DFT results

CrMgO4 (space group Cmcm), holes by r²SCAN+SOC → Seebeck coefficient at 600 K (doping 1e+18 per cm³) 745 μV/K, Seebeck coefficient at 600 K (doping 1e+19 per cm³) 547 μV/K, Seebeck coefficient at 600 K (doping 1e+20 per cm³) 351 μV/K, Seebeck coefficient at 600 K (doping 1e+21 per cm³) 175 μV/K
Y3NbO7 (space group C2221), electrons by HSE06+SOC → Seebeck coefficient at 600 K (doping 1e+18 per cm³) -685 μV/K, Seebeck coefficient at 600 K (doping 1e+19 per cm³) -487 μV/K, Seebeck coefficient at 600 K (doping 1e+20 per cm³) -294 μV/K, Seebeck coefficient at 600 K (doping 1e+21 per cm³) -125 μV/K